Ca$_2$HgN (space group No. 63)
functional: r2SCAN+rVV10
magnetic moment: 0.00 μB/formula unit

BaZr(BO$_3$)$_2$ (barium zirconium borate) (space group No. 166)
functional: r2SCAN meta-GGA
total magnetic moment: 0.00 μB per formula unit

MnTl$_2$O$_4$ (space group No. 227)
functional: PBE+U
net moment: 0.00 μB/formula unit

Cs2SnI3Br3 (space group Fmm2)
functional: r2SCAN+rVV10
magnetic moment per formula unit: 0.00 μB

Ni(OH)$_3$·H$_2$O (space group No. 5)
functional: r2SCAN+U+rVV10
remark: the magnetic order is undecided
magnetic moment per formula unit: 1.0 μB

cubic perovskite RbHgF$_3$
functional: r2SCAN meta-GGA
magnetic moment per formula unit: 0.00 μB

Lu$_3$RhAg$_2$Sn$_3$ (space group No. 189)
functional: r2SCAN meta-GGA
total magnetic moment: 0.00 μB per formula unit

MnCo$_3$N (space group No. 221)
functional: r2SCAN meta-GGA
net moment: 8.43 μB/formula unit

rock-salt plutonium antimonide
functional: r2SCAN meta-GGA
remark: other calculations of this phase find no net moment
total spin moment: 5.01 μB per formula unit

CsRbV2H6 (space group P-6m2)
functional: r2SCAN+rVV10
total spin moment: 0.00 μB per formula unit

Sr3WO6 (space group P21/c)
functional: r2SCAN meta-GGA
total magnetic moment: 0.00 μB per formula unit

perovskite TlCrO$_3$
functional: PBE+U
magnetic moment per formula unit: 0.00 μB

Na$_2$Ba$_2$GaGe$_2$ (space group No. 12)
functional: r2SCAN meta-GGA
net magnetic moment: 0.00 μB/formula unit

Mo$_9$HgB$_9$ (space group No. 74)
functional: r2SCAN meta-GGA
net moment per formula unit: 0.00 μB

Mo3ZnGa2B3 (space group Cmcm)
functional: r2SCAN meta-GGA
magnetic moment: 0.00 μB/formula unit

Na$_3$SnSb$_3$ (space group No. 14)
functional: r2SCAN+rVV10
M$_{tot}$: 0.00 μB per formula unit

Cr$_5$Ir (space group No. 123)
functional: HLE17
net moment per formula unit: 19.83 μB

MnFeB$_2$ (space group No. 26)
functional: r2SCAN meta-GGA
total spin moment per formula unit: 4.37 μB

Sb$_2$Se$_2$S (space group No. 166)
functional: rev-vdW-DF2
total spin moment per formula unit: 0.00 μB

CsNaPb$_2$Te$_3$ (space group No. 160)
functional: r2SCAN meta-GGA
magnetic moment: 0.00 μB per formula unit

MgNi2TaO6 (space group R3)
functional: r2SCAN-L
remark: another spin order may be lower
total magnetic moment: 3.0 μB/formula unit

olivine LiInGeO$_4$
functional: HSE06 hybrid DFT
net magnetic moment: 0.00 μB/formula unit

Pt$_5$SiSb$_2$ (space group No. 140)
functional: r2SCAN meta-GGA
total magnetic moment per formula unit: 0.00 μB

InSn (space group I41md)
functional: r2SCAN meta-GGA
M$_{tot}$: 0.00 μB per formula unit

Cu$_8$Sn$_3$MoS$_{12}$ (space group No. 1)
functional: B3LYP
total spin moment per formula unit: 0.00 μB

TlPb$_2$Ta$_3$O$_{10}$ (space group No. 38)
functional: r2SCAN meta-GGA
total magnetic moment: 0.00 μB/formula unit

Tl$_3$CaCdTa$_3$O$_{14}$ (space group No. 166)
functional: r2SCAN+rVV10
net moment per formula unit: 0.00 μB

MnAl (manganese aluminum) (space group No. 63)
functional: PBEsol+SOC
remark: another spin order may be lower
magnetic moment per formula unit: 2.60 μB

Y6In2C (space group Fm-3m)
functional: r2SCAN meta-GGA
remark: the magnetic order is undecided
magnetic moment per formula unit: 0.98 μB

Pb2MnNSb (space group P4/mmm)
functional: PBEsol+SOC
remark: not the ground state
net moment: 3.95 μB/formula unit

rock-salt baria (space group No. 225)
functional: r2SCAN meta-GGA
net moment per formula unit: 0.00 μB

Hf$_6$MnVN$_2$ (space group No. 38)
functional: GGA-PBEsol
remark: another spin order may be lower
total magnetic moment: 1.70 μB per formula unit